DFT results

crystal; space group; system; functional; remark; result
shandite-type Pd3Pb2Se2; -; Sn_Pb (6-fold site), sublattice concentration 1/8; rev-vdW-DF2; doubtful: it includes the strain energy of another functional's geometry; substitution energy 0.0 eV
RhIrO4; I4_1md; -; r2SCAN meta-GGA; -; worst-axis ρ0λ 14.4 ×10⁻¹⁶ Ω m²
YNiRh2Si2; Imma; -; r2SCAN meta-GGA; -; "Vzz(Y) -4.96 ×10²¹ V/m²; yttrium electric field gradient (EFG) asymmetry parameter 0.14; Vzz(Ni) -1.40 ×10²¹ V/m²; nickel electric field gradient (EFG) asymmetry parameter 0.40; Ni NQCC (absolute value) 5.48 MHz; highest ν_NQR(Ni) 2.81 MHz"
Lu6Al2O; Fm-3m; -; GGA-PBEsol; -; formation energy per atom -0.8 eV atom⁻¹
C16H16N4O; P-1; -; r2SCAN+rVV10; -; CBM effective mass 7.60 m_e
Mn2CoGe; F-43m; -2% (001) biaxial strain; DFT-LDA; -; calculated VBM–CBM gap 0.0 eV
Th2ScNi2; P4/mbm; -; r2SCAN meta-GGA; -; "number of 6d electrons per thorium atom in filled states 3.2; normalized first moment of the occupied Th 6d projected density of states about EF -2.12 eV; number of 5f electrons per thorium atom in filled states 0.5; normalized first moment of the occupied Th 5f projected density of states about EF -1.47 eV; number of 3d electrons per scandium atom in filled states 1.7; normalized first moment of the occupied Sc 3d projected density of states about EF -1.35 eV"
ZrAlOx glass (Zr:Al = 57:43); -; -; r2SCAN with HSE06's shift; a learned potential made the glass; "calculated Tauc optical gap 5.37 eV; n (λ = 633 nm) 2.006"